r2SCAN gives FeMnCrAs (#216) an interband ε2 (3 eV) of 29 and an interband ε2 (5 eV) of 7.5. r2SCAN gives GaInPd2Ba (#129) an interband ε2 (3 eV) of 5.9 and an interband ε2 (5 eV) of 5.6. r2SCAN gives ordered YPt2Ga0.5Al1.5 (#115) an interband ε2 (3 eV) of 8.8 and an interband ε2 (5 eV) of 7.6. r2SCAN gives Ir3La8 (#148) an interband ε2 (0.5 eV) of 67, an interband ε2 (0.75 eV) of 50, an interband ε2 (1 eV) of 36, an interband ε2 (1.25 eV) of 29, an interband ε2 (1.5 eV) of 24 and an interband ε2 (2 eV) of 15. r2SCAN gives ScZrFeCo (F-43m) an interband ε2 (0.5 eV) of 23, an interband ε2 (0.75 eV) of 27, an interband ε2 (1 eV) of 38, an interband ε2 (1.25 eV) of 37, an interband ε2 (1.5 eV) of 31 and an interband ε2 (2 eV) of 22. r2SCAN gives Ir3La2Si5 (#72) an interband ε2 (3 eV) of 14 and an interband ε2 (5 eV) of 11. r2SCAN gives ZnAgCuZr (#216) an interband ε2 (3 eV) of 9.1 and an interband ε2 (5 eV) of 15. r2SCAN predicts that Ru5Sc6Si (#65) has an interband ε2 (0.5 eV) of 84, an interband ε2 (0.75 eV) of 54, an interband ε2 (1 eV) of 27, an interband ε2 (1.25 eV) of 19, an interband ε2 (1.5 eV) of 17 and an interband ε2 (2 eV) of 15.